Computed values

crystal, symmetry, method, remark, result
lanthanum ruthenium boride (LaRuB), "Pnma, No. 62", r2SCAN, -, net moment 0.00 μB per formula unit
Tb-Au-Sn compound Tb2Au2Sn, "P4/mbm, No. 127", PBE, 4f moments left out, total magnetic moment 0.00 μB/formula unit
nickel niobium sulfide (Ni3Nb2S8), "P-3m1, No. 164", LDA, not the ground state, magnetic moment 0.01 μB per formula unit
iron chromium bromide (FeCrBr4), "Pc, No. 7", r2SCAN+U+rVV10, -, net moment 0.00 μB/formula unit
Rh-Co compound RhCo3, "Pm-3m, No. 221", HSE06, -, net moment per formula unit 7.07 μB
SrCaTi2O6, Pmn21, r2SCAN, -, magnetic moment per formula unit 0.00 μB
cesium potassium iodide (CsKI2), "Fm-3m, No. 225", r2SCAN+rVV10, -, total spin moment 0.00 μB/formula unit
SnGe3, P-4m2, PBEsol, -, net moment per formula unit 0.00 μB
gadolinium palladium germanide (GdPd2Ge2), "I4/mmm, No. 139", PBE, -, total spin moment per formula unit 0.00 μB
strontium zinc oxide, "Pnma, No. 62", r2SCANh, -, magnetic moment 0.00 μB/formula unit
W10Sb3Se17, Pm, r2SCAN+rVV10, the magnetic order is undecided, total spin moment 0.40 μB/formula unit
thulium zirconium oxide (Tm2ZrO5), "Cmcm, No. 63", r2SCAN0, 4f moments left out, magnetic moment 0.00 μB/formula unit